compound	symmetry	system	method	remark	effective mass of electrons [m_e]
zinc-blende beryllium monosulfide	F-43m	(111) biaxial strain, ε = +0.75%	mBJ	-	0.40
RbKCaH4	I4mm	-	DFT-r2SCAN	-	0.88
KTl2Cl3	Immm	-	r2SCAN+rVV10	-	0.58
ordered ScClI0.5Br1.5	P1	-	rVV10	doubtful	1.51
Lu2HfO5	C2/c	-	AK13	-	1.82
Ba2CaMgZn2Se6	C2/m	-	DFT (LDA)	-	0.38
Ca2BiHfO6	R3	-	DFT-r2SCAN	-	3.80
C6H22F4N2Sn	P-1	-	PBEsol+D3(BJ)	-	0.83
MgAg2SiS4	Pmn21	-	DFT-r2SCAN	-	0.25
LiHfIrGe	F-43m	-	HLE17	-	0.35
RbNaZrF6	P312	-	SCAN	-	1.73
C13H14N2O3	P-1	-	r2SCAN+rVV10	-	15.00
NaBaCoH6	F-43m	+2.25% [110]/[001] shear strain	vdW-DF2	doubtful	0.98
Gd3BiSn4O14	R-3m	-	DFT-r2SCAN	-	0.56
KCaSb	P4/nmm	-	DFT-PBEsol	-	0.65
α'-Sr2SiO4	Pnma	-	DFT-r2SCAN	-	0.45
YAgF4	I41md	-	DFT-r2SCAN	-	0.65
BaHgOsO6	C2	-	DFT-r2SCAN	-	9.50
Sn4PtS3Se7	Cm	sheet, 2 layers	HISS	doubtful	0.59
ZnCd2O3	Cc	-	DFT-HSE06	-	0.17
ThZrN2Te	P21/m	-	DFT-r2SCAN	-	1.00
TlFeF6	P-31c	-	r2SCAN+U	-	0.79
Tl2Mn2O7	Fd-3m	-	r2SCAN+U	-	0.23
sulfurous anhydride	Cc	-	LAK	-	3.73